r2SCAN meta-GGA predicts that rock-salt zirconium nitride [Fm-3m, no. 225] has a volume of the conventional unit cell (Z = 4) of 96.56 Å³. r2SCAN meta-GGA gives VNbC2 [P4/mmm] a volume of the conventional unit cell (Z = 1) of 41.44 Å³. r2SCAN meta-GGA predicts that Mo7B3 [P63mc] has a volume of the conventional unit cell of 252.4 Å³, a number of formula units Z of 2 and a volume per atom of 12.62 Å³. r2SCAN meta-GGA predicts that Ga3InAs4 (gallium indium arsenide) [P3m1, no. 156] has a volume of the conventional unit cell of 193.7 Å³, a number of formula units Z of 1 and a volume per atom of 24.21 Å³. r2SCAN+rVV10 predicts that Nd7B8C8TeSeS3 [Aea2, no. 41] has a volume of the conventional unit cell of 1686 Å³ and a number of formula units Z of 4. r2SCAN meta-GGA gives GdLuAcO3N [Pnma, no. 62] a volume of the conventional unit cell of 415.0 Å³, a number of formula units Z of 4 and a volume per atom of 14.82 Å³. DFT (PBE) predicts that Na2LaIO6 [P2_1, no. 4] has a volume of the conventional unit cell (20 atoms) of 279.0 Å³. DFT (PBE) predicts that Ca3ZrCAs2 [P-6m2, no. 187] has a volume of the conventional unit cell (7 atoms) of 171.9 Å³. DFT-LDA predicts that In2Al5P4As3 [R3m] has a volume of the conventional unit cell (hexagonal axes, Z = 3) of 938.1 Å³. r2SCAN+rVV10 predicts that SnGe4Se4Te [R3m, no. 160] has a volume of the conventional unit cell (hexagonal axes) of 738.5 Å³, a number of formula units Z of 3 and a volume per atom of 24.62 Å³. OFR2 gives Mg2Al [Pnma] a volume of the conventional unit cell (Z = 4) of 239.6 Å³. r2SCAN meta-GGA gives Ca2AlO3I [P4/nmm, no. 129] a volume of the conventional unit cell (14 atoms) of 227.4 Å³. HSE03 predicts that Zr3PdAu5Al3 intermetallic [Imm2, no. 44] has a volume of the conventional unit cell of 427.6 Å³ and a number of atoms in the cell of 24. TM predicts that Ga5Sb2As3 [I-4m2, no. 119] (remark: doubtful: the cell isn't fully relaxed) has a volume of the conventional unit cell of 494.9 Å³ and a number of formula units Z of 2. MACE-MPA-0 (machine-learned potential) gives TlGaO2 (thallium gallium oxide) [Ima2, no. 46] a volume of the conventional unit cell of 265.7 Å³ and a number of formula units Z of 4. r2SCAN meta-GGA gives Sr3LaIn2 intermetallic [Pmc2_1, no. 26] a volume of the conventional unit cell of 447.7 Å³, a number of formula units Z of 2 and a volume per atom of 37.31 Å³. HSE06 hybrid DFT gives ScNb3 [P63/mmc] a volume of the conventional unit cell (8 atoms) of 158.4 Å³. DFT (PBEsol) gives Mg3CdO4 [Pmmm] a volume of the conventional unit cell (8 atoms) of 83.30 Å³. DFT (PBEsol) predicts that CsZnBr3 (cesium zinc bromide) [P6_3/mmc, no. 194] has a volume of the conventional unit cell of 308.3 Å³ and a number of atoms in the cell of 10. DFT (PBEsol) gives Mg2Ge2P3Sb [C2] a volume of the conventional unit cell of 381.9 Å³ and a number of atoms in the cell of 16. rigid-ion Morse (force field) predicts that BaMg3O4 (barium magnesium oxide) [Cmmm, no. 65] has a volume of the conventional unit cell (16 atoms) of 196.2 Å³ and a volume per atom of 12.26 Å³. r2SCAN meta-GGA gives La2Fe3Sn5 intermetallic [C2/m, no. 12] a volume of the conventional unit cell (Z = 4) of 910.8 Å³. r2SCAN meta-GGA predicts that ZrNbB4 (zirconium niobium boride) [P6/mmm, no. 191] has a volume of the conventional unit cell of 58.32 Å³ and a number of formula units Z of 1. vdW-DF2 gives AlB2-type vanadium diboride a volume of the conventional unit cell (3 atoms) of 24.39 Å³ and a volume per atom of 8.130 Å³. r2SCAN meta-GGA gives MgAl2 intermetallic [Fd-3m, no. 227] a volume of the conventional unit cell (Z = 8) of 439.2 Å³ and a volume per atom of 18.30 Å³. r2SCAN meta-GGA gives Zr7NbCoPd8Pb8 [R3m] a volume of the conventional unit cell (hexagonal axes, Z = 3) of 1607 Å³. PET-MAD-S 1.6 (machine-learned potential) predicts that WTi3Si4 (tungsten titanium silicide) [Pmm2, no. 25] has a volume of the conventional unit cell of 116.8 Å³ and a number of formula units Z of 1. HSE06 hybrid DFT predicts that KSrAg2Te4 [Cc] has a volume of the conventional unit cell (64 atoms) of 1962 Å³. HSE06 hybrid DFT gives KBa5Po(BO3)3 [P6_3mc, no. 186] a volume of the conventional unit cell of 755.1 Å³, a number of formula units Z of 2 and a volume per atom of 19.87 Å³. SevenNet-l3i5 (machine-learned potential) predicts that SrPbNb2O6 (strontium lead niobium oxide) [P4/mmm, no. 123] has a volume of the conventional unit cell of 137.7 Å³ and a number of formula units Z of 1. DFT (PBEsol) predicts that CaAlAsO [P63mc] has a volume of the conventional unit cell (Z = 2) of 146.3 Å³. r2SCAN+rVV10 gives GdCuHg6Zn8Se8S8 [Cm] a volume of the conventional unit cell (64 atoms) of 1514 Å³.